First-principles data

Formula  Space group  System  Functional  Remark  Result
monoclinic La2Sc3In4  P21/c  -  r²SCAN  -  ħω_p 1.34 eV; root mean square (RMS) electron velocity on the Fermi surface 1.86 ×10⁵ m/s; bulk resistivity × electron mean free path 55.1 ×10⁻¹⁶ Ω m²; ωp,min 1.01 eV; maximum plasma energy ħω_p 1.61 eV; best-axis ρλ 42.3 ×10⁻¹⁶ Ω m²
orthorhombic Cs2PdTeS  Imm2  -  r2SCAN+rVV10  -  heat of formation -1.00 eV/atom
tetragonal Y5GeBi4  I4/m  -  r2SCAN+rVV10  -  Im ε_inter at ħω = 0.5 eV 12; Im ε_inter at ħω = 0.75 eV 26; Im ε_inter at ħω = 1 eV 20; Im ε_inter at ħω = 1.25 eV 15; Im ε_inter at ħω = 1.5 eV 11; Im ε_inter at ħω = 2 eV 8.8
orthorhombic Ta2BN  Cmcm  -  r²SCAN  -  volumetric mass density 14.73 g cm⁻³; energy above the convex hull of competing phases 101 meV per atom; cohesion energy 7.74 eV/atom; DOS at the Fermi level 0.23 per eV per atom
orthorhombic La4NiO8  Cmmm  p-type conduction  r2SCAN+U+SOC  The undoped crystal's own electrons and holes change the coefficient by 10 μV/K or more up to 10¹⁹ per cm³ at 900 K, and the second set's often at heavier doping and lower temperature too. Those values hang on the gap, and on giving electrons and holes the same relaxation time. HSE06 gives these bands a gap of 2.18 eV  (S²σ/τ)_max at room temperature 13 ×10¹⁰ W/(m K² s); (S²σ/τ)_max at T = 600 K 17 ×10¹⁰ W/(m K² s); (S²σ/τ)_max at T = 900 K 20 ×10¹⁰ W/(m K² s)
Ti3AlC2 (0001) on hexagonal GaN (10-10)  -  -  r2SCAN+rVV10  this method failed a lab check: work of separation  work of separation per unit area 3.93 J/m²
rhombohedral TaRe3S4Te4  R3m  point defect As_S (next to 3 Re), 1 in 16  MACE-MPA-0 (machine-learned potential)  -  substitutional energy 0.97 eV
FeZrTe  F-43m  at 600 K  r²SCAN  -  wavenumber below which modes carry 50% of the heat in a polycrystal with 100 nm grains 119 cm^-1; wavenumber below which modes carry 90% of the heat in a polycrystal with 100 nm grains 191 cm^-1
tetragonal YRu4P3  P4/mmm  -  r²SCAN  -  lightness (L*) 73; CIE a* -3; CIE 1976 b* coordinate -2; CIELAB chroma 4
Ge (110) covered by MgAu  -  -  r²SCAN  -  interface energy per unit area 0.69 J/m²
monoclinic C4H8N10O6  P21/c  -  r2SCAN+rVV10  -  nitrogen 2p occupation number per atom 3.0; centroid of the occupied N 2p PDOS (E_VBM = 0) -5.32 eV
o-P2O5  -  point defect N_O, site 16b at 0.07 0.36 0.47  r2SCAN with HSE06 band edges  further charges may be stable  acceptor ionization energy (0/-) 2.67 eV; charge-state transition level (0/-) under the CBM 4.95 eV
orthorhombic V3Fe2Pt3  Immm  -  r²SCAN  -  vanadium 3d occupation number per atom 3.9; vanadium 3d band centre (filled states only, Fermi level at zero) -1.90 eV; iron 3d occupation number per atom 6.6; iron 3d band centre (filled states only, Fermi level at zero) -3.11 eV; platinum 5d occupation number per atom 8.9; platinum 5d band centre (filled states only, Fermi level at zero) -4.06 eV
rhombohedral Y2PtZn16  R3m  -  r²SCAN  -  lightness (L*) 79; CIE a* 2; CIE 1976 b* coordinate -3; CIELAB chroma 3
(010) triclinic Co3Al2Si3 surface  P-1  Si-terminated, with Al beneath  r²SCAN  -  direction-averaged surface stress (tensile positive) 3.6 N/m
tetragonal KPdPS4  P42/mnm  -  r2SCAN+rVV10  -  atomic volume 27.2 A^3/atom